Computed values

r²SCAN predicts that barium rhodium phosphide (BaRh5P3) (Cmcm) has a reflectivity at 450 nm of 51 %, a reflectivity at 550 nm of 53 %, a reflectivity at 633 nm of 54 % and a reflectivity at 650 nm of 54 %.

r2SCAN+rVV10 gives Ba2Sb2As (Immm) a reflectivity at 450 nm of 48 %, a reflectivity at 550 nm of 52 %, a reflectivity at 633 nm of 52 % and a reflectivity at 650 nm of 51 %.

r²SCAN predicts that RhIrGa2 (P4/mmm) has a reflectivity at 450 nm of 48 %, a reflectivity at 550 nm of 47 %, a reflectivity at 633 nm of 47 % and a reflectivity at 650 nm of 46 %.

r²SCAN gives PdAu6In (Amm2) a reflectivity at 450 nm of 53 %, a reflectivity at 550 nm of 64 %, a reflectivity at 633 nm of 70 % and a reflectivity at 650 nm of 72 %.

r²SCAN gives intermetallic Y3RhPt2Sn3 (P-62m) a reflectivity at 450 nm of 44 %, a reflectivity at 550 nm of 47 %, a reflectivity at 633 nm of 48 % and a reflectivity at 650 nm of 49 %.

r²SCAN predicts that intermetallic AgAuZn5 (P4/mmm) has a reflectivity at 450 nm of 79 %, a reflectivity at 550 nm of 83 %, a reflectivity at 633 nm of 81 % and a reflectivity at 650 nm of 80 %.

r²SCAN gives titanium copper zinc nitride (Ti4CuZnN2) (P-6m2) a reflectivity at 450 nm of 51 %, a reflectivity at 550 nm of 47 %, a reflectivity at 633 nm of 50 % and a reflectivity at 650 nm of 50 %.

r²SCAN gives Sc3MgIr4 (R-3m) a reflectivity at 450 nm of 36 %, a reflectivity at 550 nm of 55 %, a reflectivity at 633 nm of 62 % and a reflectivity at 650 nm of 63 %.